| Crystal | Space group | Method | Interband contribution to ε2 at 0.5 eV | Interband contribution to ε2 at 0.75 eV | Interband contribution to ε2 at 1 eV | Interband contribution to ε2 at 1.25 eV | Interband contribution to ε2 at 1.5 eV | Interband contribution to ε2 at 2 eV |
|---|---|---|---|---|---|---|---|---|
| NiPd2Au | R-3m, rhombohedral | r2SCAN | 40 | 43 | 43 | 34 | 29 | 20 |